We ran PET-OMat-S (machine-learned potential) on CaIrSn (#129) ((001) in-plane biaxial strain of +3%) and found that its lowest q = 0 optical phonon frequency ν_opt (minus sign if imaginary) is 70.34 1/cm.

Experimentally, unstrained KCN (Fm-3m) has a refractive index of 1.41 (single crystal, at 589 nm, 298 K). We ran r²SCAN on orthorhombic KCN (#59) (shear strain of +2.25% between the [001] and [100] directions) and found that its lowest q = 0 optical phonon frequency ν_opt (minus sign if imaginary) is 56.79 1/cm, its average high-frequency dielectric constant is 2.026 and its static refractive index n(0) averaged over directions is 1.423.

When Rb2BeO2 (#139) is calculated with PBEsol, the lowest q = 0 optical phonon frequency ν_opt (minus sign if imaginary) is 58.56 1/cm, the average high-frequency dielectric constant is 2.715, the static refractive index n(0) averaged over directions is 1.648 and the linear birefringence (e-ray index minus o-ray index) is 0.023.

When C15 TaCr2 ((111) in-plane biaxial strain of +1.5%) is calculated with r²SCAN, the lowest q = 0 optical phonon frequency ν_opt (minus sign if imaginary) is 148.6 1/cm.

We ran PET-OMat-S (machine-learned potential) on Ba5Se4Te (I4/m) and found that its lowest q = 0 optical phonon frequency ν_opt (minus sign if imaginary) is 52.15 1/cm.

When SnPbGe2 (#26) ((001) in-plane biaxial strain of -0.8%) is calculated with r²SCAN, the lowest q = 0 optical phonon frequency ν_opt (minus sign if imaginary) is 28.23 1/cm.

When MgCu2SiTe3Se (#8) is calculated with r²SCAN, the lowest q = 0 optical phonon frequency ν_opt (minus sign if imaginary) is 52.80 1/cm.

When Au2Cu2SnIn (#107) is calculated with MACE-MPA-0 (machine-learned potential), the lowest q = 0 optical phonon frequency ν_opt (minus sign if imaginary) is 34.24 1/cm.

We ran PBEsol on LaHgHfSb3 (#11) and found that its lowest q = 0 optical phonon frequency ν_opt (minus sign if imaginary) is 39.14 1/cm.

When MgHf2Ti (P4/mmm) is calculated with PBEsol, the lowest q = 0 optical phonon frequency ν_opt (minus sign if imaginary) is 80.42 1/cm.

We ran PBEsol on CsKPbF6 (#156) and found that its lowest q = 0 optical phonon frequency ν_opt (minus sign if imaginary) is -37.71 1/cm, its average high-frequency dielectric constant is 2.395, its static refractive index n(0) averaged over directions is 1.548 and its linear birefringence (e-ray index minus o-ray index) is -0.023.

When CuAlSi2O6 (#155) is calculated with SevenNet-0 (machine-learned potential), the lowest q = 0 optical phonon frequency ν_opt (minus sign if imaginary) is -323.7 1/cm.